Simulation summary

r2SCAN gives BaMn2Ge2 (I4/mmm) a Ba 5d contribution to N(E$_F$) in states per eV per Ba atom of 0.15, a Mn 3d contribution to N(E$_F$) in states per eV per Mn atom of 0.20, a Ge 4s contribution to N(E$_F$) in states per eV per Ge atom of 0.007 and a Ge 4p contribution to N(E$_F$) in states per eV per Ge atom of 0.13.
r2SCAN gives tetragonal Pd$_9$AgBi$_2$ (No. 123) a spectral reflectance R(λ) at 450 nm of 62 %, a spectral reflectance R(λ) at 550 nm of 67 %, a spectral reflectance R(λ) at 633 nm of 66 % and a spectral reflectance R(λ) at 650 nm of 66 %.